crystal & space group & system & method & result \\
\hline
tetragonal Ba3PtO4 & I4/mmm, no. 139 & +0.5% equibiaxial strain in (001) & BEEF-vdW & lowest optical phonon at the zone centre (negative if imaginary) 30.16 cm⁻¹ \\
orthorhombic AgInGaSn & Pmm2, no. 25 & - & r²SCAN & states at Fermi level with spin-orbit coupling 0.34 per eV per atom \\
monoclinic C10H8F6N8O & Cc, no. 9 & - & HSE & calculated least direct gap 4.05 eV; calculated band gap with spin-orbit coupling 4.05 eV \\
V4Re & R-3m & - & r²SCAN & wavelength (dip in reflectance) 420 nm; reflectance (dip in reflectance) 53 % \\
KZnCrTe3 & P21/m & - & HSE & calculated band gap 0.82 eV \\
monoclinic Li3PaTe4 & P2/c, no. 13 & - & r²SCAN+rVV10 & nearest neighbours (Pa–Te) 2.91 Å; nearest neighbours (Li–Te) 2.93 Å \\
monoclinic Cr5Al & C2/m, no. 12 & - & r²SCAN & bulk modulus 237 GPa \\
ZrIr5 & Cmmm & - & r²SCAN & width of hyperbolic range 0.00 eV; mean interband ε2 from 800 to 2500 nm 61 \\